Computed values

KInBr3 (R3) by HSE → unit cell volume (hexagonal axes, 30 atoms) 1128 Å³, volume per atom 37.59 Å³
ordered Pd3In0.5Al0.5 (P4/mmm) by r²SCAN → unit cell volume (8 atoms) 122.1 Å³
ordered In0.5Al0.5S0.25Se0.75 (P3m1) by r2SCAN+D3(BJ) → cell volume 208.8 Å³, number of atoms in the cell 8
Cs2Ag2Cd2Te3Se (C2) by PET-OMAD-S (machine-learned potential) → cell volume 623.4 Å³, number of formula units Z 2
TiAl5 (C2/m) by DFT-LDA → conventional cell volume 187.8 Å³, number of atoms in the cell 12, volume per atom 15.65 Å³
Fr2PdH6 (Fm-3m) by r²SCAN → cell volume (Z = 4) 773.3 Å³
intermetallic CaMg3La2Ni4 (C222) by r²SCAN → unit cell volume 413.6 Å³, number of formula units Z 2
Sc4BSe3 (Cmmm) by r2SCAN+D3(BJ) → unit cell volume 300.9 Å³, number of atoms in the cell 16